compound & space group & functional & mean linear thermal expansion at 300 K by PBEsol [10⁻⁶/K] & mean linear thermal expansion from 300 to 1000 K by PBEsol [10⁻⁶/K] & mean Grüneisen parameter at 300 K by PBEsol & thermal pressure coefficient at 300 K by PBEsol [MPa/K] & measured \\
\hline
B2 NiAl & Pm-3m & PBEsol, quasi-harmonic to first order & 12.1 & 13.1 & 1.93 & 6.11 & linear thermal expansion coefficient 14.8 10⁻⁶/K (mean up to 800 C) \\